Simulation summary

We ran r2SCAN+rVV10 on amorphous B58Ge18Si18Zn6 oxide (remark: a learned potential made the glass; the cells have voids) and found that its mean Born charge (B) is 2.21 e, its mean Born charge (Ge) is 3.22 e, its mean Born charge (O) is -1.56 e, its mean Born charge (Si) is 3.25 e and its mean Born charge (Zn) is 1.89 e.

When amorphous HfSiOxNy (Hf:Si = 50:50, O:N = 50:50) is calculated with r2SCAN+rVV10 (remark: a learned potential made the glass), the mean Born charge (Hf) is 4.64 e, the mean Born charge (N) is -2.75 e, the mean Born charge (O) is -2.31 e and the mean Born charge (Si) is 3.43 e.

When amorphous Ta0.61Bi0.29Al0.1O2.11 is calculated with r2SCAN+rVV10 (remark: a learned potential made the glass), the mean Born charge (Al) is 3.29 e, the mean Born charge (Bi) is 4.38 e, the mean Born charge (O) is -2.50 e and the mean Born charge (Ta) is 5.94 e.

We ran r2SCAN+rVV10 on amorphous Zr0.51Pb0.49O1.51 (remark: a learned potential made the glass) and found that its mean Born charge (O) is -2.61 e, its mean Born charge (Pb) is 2.89 e and its mean Born charge (Zr) is 4.99 e.

When amorphous O0.6364La0.1818Si0.1818 is calculated with r2SCAN+rVV10 (remark: a learned potential made the glass), the mean Born charge (La) is 4.03 e, the mean Born charge (O) is -2.06 e and the mean Born charge (Si) is 3.17 e.

When amorphous Hf52Ti26Zr22 oxide is calculated with r2SCAN+rVV10 (remark: a learned potential made the glass), the mean Born charge (Hf) is 5.12 e, the mean Born charge (O) is -2.53 e, the mean Born charge (Ti) is 4.87 e and the mean Born charge (Zr) is 5.26 e.

When amorphous Hf0.79Al0.15La0.06O1.895 is calculated with r2SCAN+rVV10 (remark: a learned potential made the glass), the mean Born charge (Al) is 2.96 e, the mean Born charge (Hf) is 4.91 e, the mean Born charge (La) is 4.35 e and the mean Born charge (O) is -2.42 e.

When amorphous Al0.73Hf0.2Y0.07O1.6 is calculated with r2SCAN+rVV10 (remark: a learned potential made the glass), the mean Born charge (Al) is 2.82 e, the mean Born charge (Hf) is 4.62 e, the mean Born charge (O) is -2.03 e and the mean Born charge (Y) is 3.70 e.

When amorphous Zr41Si33Hf26 oxide is calculated with r2SCAN+rVV10 (remark: a learned potential made the glass), the mean Born charge (Hf) is 4.84 e, the mean Born charge (O) is -2.21 e, the mean Born charge (Si) is 3.53 e and the mean Born charge (Zr) is 4.88 e.

When amorphous Ga0.43Sn0.42Zn0.09Al0.06O1.665 is calculated with r2SCAN+rVV10 (remark: a learned potential made the glass), the mean Born charge (Al) is 3.00 e, the mean Born charge (Ga) is 3.02 e, the mean Born charge (O) is -2.02 e, the mean Born charge (Sn) is 4.02 e and the mean Born charge (Zn) is 2.19 e.

We ran r2SCAN+rVV10 on amorphous N-Si (50 at.% Si, balance N, 2.854 g/cm3) (remark: a learned potential made the glass) and found that its mean Born charge (N) is -2.74 e and its mean Born charge (Si) is 2.74 e.

We ran r2SCAN+rVV10 on amorphous Si0.5B0.22Y0.18Al0.1O1.75 (remark: a learned potential made the glass) and found that its mean Born charge (Al) is 2.69 e, its mean Born charge (B) is 2.22 e, its mean Born charge (O) is -1.72 e, its mean Born charge (Si) is 3.24 e and its mean Born charge (Y) is 3.54 e.

We ran r2SCAN+rVV10 on amorphous Zn0.53Sn0.39Ga0.08O1.43 (remark: a learned potential made the glass) and found that its mean Born charge (Ga) is 3.04 e, its mean Born charge (O) is -2.06 e, its mean Born charge (Sn) is 3.97 e and its mean Born charge (Zn) is 2.19 e.

When amorphous Zn0.66Si0.26W0.08O1.42 is calculated with r2SCAN+rVV10 (remark: a learned potential made the glass), the mean Born charge (O) is -1.84 e, the mean Born charge (Si) is 3.20 e, the mean Born charge (W) is 4.73 e and the mean Born charge (Zn) is 2.13 e.

We ran r2SCAN+rVV10 on amorphous Hf91La9 oxide (remark: a learned potential made the glass) and found that its mean Born charge (Hf) is 4.99 e, its mean Born charge (La) is 4.28 e and its mean Born charge (O) is -2.52 e.

When amorphous In0.76Sn0.17Hf0.07O1.62 is calculated with r2SCAN+rVV10 (remark: a learned potential made the glass), the mean Born charge (Hf) is 4.87 e, the mean Born charge (In) is 3.30 e, the mean Born charge (O) is -2.17 e and the mean Born charge (Sn) is 3.94 e.